First-principles data

[HSE03] YWO4 (C2/c): volume of the conventional unit cell (24 atoms) = 288.9 Å³, volume per atom = 12.04 Å³
[HSE] Ba2ZnGe2O7 (P-421m): volume of the conventional unit cell (Z = 2) = 391.7 Å³
[GGA-PBEsol] Bi2Se3 (dibismuth triselenide) (R-3c): volume of the conventional unit cell (hexagonal axes) = 922.5 Å³, number of atoms in the cell = 30, volume per atom = 30.75 Å³
[GGA-PBEsol] Li4BrCl3 (Pm-3m): volume of the conventional unit cell = 137.3 Å³, number of formula units Z = 1
[LDA] UCo4In (F-43m): volume of the conventional unit cell (24 atoms) = 313.1 Å³, volume per atom = 13.04 Å³
[r²SCAN] BaPO3 (R3m): volume of the conventional unit cell (hexagonal axes, Z = 6) = 757.2 Å³, volume per atom = 25.24 Å³
[GGA-PBEsol] AgZnF3 (Pm-3m): volume of the conventional unit cell (5 atoms) = 63.44 Å³, volume per atom = 12.69 Å³
[MEAM (force field)] CoNi (R-3m): volume of the conventional unit cell (hexagonal axes, Z = 3) = 65.99 Å³
[r²SCAN] MgPtAg (C2/m): volume of the conventional unit cell (Z = 4) = 195.6 Å³
[HSE] Li2SiP2 (Cc): volume of the conventional unit cell (Z = 4) = 341.2 Å³, volume per atom = 17.06 Å³
[MACE-MPA-0+D3(BJ) (machine-learned potential)] YScO3 (yttrium orthoscandate) (P3m1): volume of the conventional unit cell = 61.88 Å³, number of atoms in the cell = 5, volume per atom = 12.38 Å³
[PET-OMat-S (machine-learned potential)] NbWIrCu (Pmm2): volume of the conventional unit cell = 60.69 Å³, number of atoms in the cell = 4, volume per atom = 15.17 Å³